Simulation summary

[r2SCAN+U] Mg4NiO5 (space group I4/m, no. 87): cell volume = 185.0 Å³, number of atoms in the cell = 20
[DFT-HSE06] AgGa2InLa (space group Imm2, no. 44): unit cell volume = 223.5 Å³, number of atoms in the cell = 10
[DFT (LDA)] NaInI4 (space group P3m1): volume of the conventional unit cell (6 atoms) = 200.4 Å³, volume per atom = 33.40 Å³
[PET-MAD-S 1.6 (machine-learned potential)] C2W (space group P6222, no. 180): volume of the unit cell = 78.63 Å³, number of formula units Z = 3
[DFT-PBEsol] La3Zn2 (space group I4/mmm, no. 139): unit cell volume = 267.4 Å³, number of atoms in the cell = 10
[PET-OMat-S (machine-learned potential)] MgSSe3Zn3 (space group Cm, no. 8): volume of the conventional unit cell = 376.1 Å³, number of formula units Z = 2
[SevenNet-l3i5+D3(BJ) (machine-learned potential)] AlGa2InSb4 (space group Ama2, no. 40): unit-cell volume = 960.3 Å³, number of formula units Z = 4, volume per atom = 30.01 Å³
[MS2] BCLi (space group P63/mmc, no. 194): unit cell volume (6 atoms) = 45.68 Å³
[AM05] Ca3Ga3TaSi2O14 (space group P321): volume of the conventional unit cell (23 atoms) = 284.3 Å³
[DFT-r2SCAN] C14 Co2Ta: volume of the unit cell (Z = 4) = 148.1 Å³, volume per atom = 12.34 Å³
[DFT-r2SCAN] RhPS (space group Pca21): volume of the unit cell (Z = 4) = 181.9 Å³
[DFT-r2SCAN] Al3Cu2Ni (space group P-3m1, no. 164): unit cell volume (6 atoms) = 74.64 Å³, volume per atom = 12.44 Å³
[DFT-r2SCAN] HgNa2SSe3Sn (space group P1, no. 1): unit cell volume (8 atoms) = 238.4 Å³
[r2SCAN+rVV10] Mo2O6Ta (space group P42/mnm, no. 136): conventional cell volume (Z = 2) = 206.3 Å³
[PET-OMAD-S (machine-learned potential)] NTi6 (space group P-31m, no. 162): cell volume V = 104.0 Å³, number of atoms in the cell = 7
[r2SCAN+rVV10] AuCuTe3Th (space group Cmcm, no. 63): conventional cell volume (24 atoms) = 639.4 Å³
[DFT (LDA)] NbSi8VW2 (space group P4/mmm, no. 123): unit cell volume (Z = 1) = 159.3 Å³, volume per atom = 13.28 Å³
[r2SCAN+rVV10] CuC3N7H4 (space group P-1): cell volume = 325.5 Å³, number of atoms in the cell = 30
[r2SCAN+rVV10] AgBr4Cu2Li (space group I-42m, no. 121): unit cell volume = 389.4 Å³, number of formula units Z = 2, volume per atom = 24.34 Å³
[DFT-r2SCAN] CaO6Si2Zn clinopyroxene: conventional cell volume = 444.0 Å³, number of atoms in the cell = 40, volume per atom = 11.10 Å³
[r2SCAN+rVV10] Be3F10K2Li2 (space group P21212, no. 18): volume of the unit cell (Z = 2) = 508.0 Å³
[DFT-r2SCAN] CCaCdPd6 (space group P4mm, no. 99): unit-cell volume = 139.3 Å³, number of atoms in the cell = 9
[DFT-PBE] Ta2O5 (space group Cmmm): unit cell volume (Z = 2) = 198.0 Å³
[DFT-r2SCAN] F5GaGe (space group Immm, no. 71): unit cell volume = 198.1 Å³, number of formula units Z = 2
[DFT-r2SCAN] As4Si3 (space group P-43m, no. 215): volume of the conventional unit cell = 151.2 Å³, number of atoms in the cell = 7
[DFT-PBEsol] SiS2-type BeCl2: conventional cell volume (12 atoms) = 310.7 Å³
[DFT-PBE] cubic Laves phase Pd2Sr (space group Fd-3m, no. 227): conventional cell volume = 499.6 Å³, number of formula units Z = 8, volume per atom = 20.82 Å³
[DFT (LDA)] AuCuF6 (space group R-3, no. 148): unit-cell volume (hexagonal axes, 24 atoms) = 302.2 Å³, volume per atom = 12.59 Å³
[PBE+D3(BJ)] Br4CdZn (space group P-1, no. 2): cell volume V = 162.6 Å³, number of formula units Z = 1, volume per atom = 27.10 Å³
[AM05] tetragonal MoO4Sr: volume of the conventional unit cell (24 atoms) = 351.8 Å³, volume per atom = 14.66 Å³
[DFT-r2SCAN] CaGa2Ni (space group Cmcm, no. 63): unit cell volume (Z = 4) = 287.4 Å³, volume per atom = 17.96 Å³
[MACE-MPA-0 (machine-learned potential)] orthorhombic CaO3Zr: cell volume V (20 atoms) = 267.2 Å³, volume per atom = 13.36 Å³